DFT results

Calculations on interstitial ruthenium in a-Si–N (42.9 at.% Si and 57.1 at.% N) (mean over sites) with HSE06 (remark: this method missed its lab check in oxides; a learned potential made the glass) yield a vertical charge transition level above the VBM, charge +1 to 0 of 2.96 eV, a vertical transition level (+1 → 0), depth below the conduction band minimum of 1.25 eV, a vertical charge transition level above the VBM, charge 0 to +1 of 0.88 eV and a vertical transition level (0 → +1), depth below the conduction band minimum of 3.32 eV.

Calculations on GeAsTe3 in P2_1/m, monoclinic with HSE06 yield a calculated electronic band gap E_g with SOC included of 0.00 eV.

With r²SCAN, we obtain for FeNi5Al2 in Pbam, orthorhombic a Fe 3d PDOS at E_F (states/eV/Fe atom) of 0.61, a Ni 3d PDOS at E_F (states/eV/Ni atom) of 0.44 and an Al 3p PDOS at E_F (states/eV/Al atom) of 0.16.

With r²SCAN, we obtain for WP2 in C2/m a formation energy of -0.4 eV/atom.

With r²SCAN, we obtain for Co7Pd24Pb in Pm-3m, cubic a max. atomic moment of 2.32 μB, a volume magnetization μ_0M of 0.55 T, an abs(P(E_F)) of 65 % and an energy of the lowest non-ferromagnetic order relative to the ferromagnetic state of 13 meV per magnetic atom.

With r2SCAN+rVV10, we obtain for Na3Ac2BiS6 in C2/m a hole effective mass at 13° from [101] of 1.2 m0, an effective mass of holes in the b direction of 1.9 m0 and a hole effective mass at 16° from [10−1] of 2.1 m0.

With LDA, we obtain for ZrAlSe in P4/nmm, tetragonal (on the lattice of ZrGaSe) a DOS near E_F (about ±0.2 eV) of 0.509 states/eV per atom.

With r2SCAN+U, we obtain for CaVAs2O7 in P2_1/c, monoclinic a magnitude of C_Q(V) of 4.51 MHz and a highest nuclear quadrupole resonance frequency of vanadium of 0.908 MHz.

Calculations on C22H29BO4 in P1, triclinic with r2SCAN+rVV10 yield an E_hull of 133 meV/atom, a cohesion energy of 4.82 eV/atom and a theoretical density of 1.25 g/cc.

With r²SCAN, we obtain for Mg2Ir2Si in C2/c a mean atoms-in-molecules (AIM) charge on Mg of 1.61 e, a mean atoms-in-molecules (AIM) charge on Ir of -2.34 e and a mean atoms-in-molecules (AIM) charge on Si of 1.45 e.

With r2SCAN+rVV10, we obtain for a-Hf0.49La0.21Zr0.17Al0.13OxNy (N/(N+O) = 0.06) (remark: a learned potential made the glass) a mass per unit volume of 7.31 g/cc.

Calculations on a 2D form of VPt3S2Se6 in Pm, monoclinic (2 layers) with LDA yield a DOS near E_F (about ±0.2 eV) of 0.309 states/eV per atom, a spin polarisation in the vicinity of the Fermi level of 65.68 % and a largest local magnetic moment (spin contribution) of 1.118 μB.

Calculations on MnAlBr6 in C2/m, monoclinic with r2SCAN+U+rVV10 yield an average Bader volume of Mn of 10.6 Å³, an average Bader volume of Al of 4.9 Å³ and an average Bader volume of Br of 35.3 Å³.

With r²SCAN, we obtain for La2Pd8P in Amm2 a per-atom electron population of the occupied P(3p) states of 3.5 and a DOS-weighted average of E − E_F over occupied P 3p states of -4.71 eV.

With r²SCAN, we obtain for the (20-1) Y2Cr2Si2C surface in C2/m, monoclinic (outermost layer half a plane of C, subsurface Y) a surface relaxation Δz of the outer C atoms (relative to the slab center, outward positive) of -0.43 Å.

With r²SCAN, we obtain for the (112) Cu4AgAu3 surface in I4/mmm, tetragonal a surface energy of 1.3 J m-2.